Computed values

TaNb2P3 (Imm2, orthorhombic) by optB88-vdW → unit cell volume (24 atoms) 388.7 Å³, volume per atom 16.20 Å³
SrBiSbB2O7 (R3, rhombohedral) by PBEsol → unit cell volume (hexagonal axes, Z = 3) 476.7 Å³
AgZn3 (I4/mmm, tetragonal) by optB86b-vdW → volume of the unit cell 120.6 Å³, number of formula units Z 2, volume per atom 15.07 Å³
Hf3VN4 (P4/mmm, tetragonal) by LDA (remark: doubtful) → cell volume V (8 atoms) 84.71 Å³, volume per atom 10.59 Å³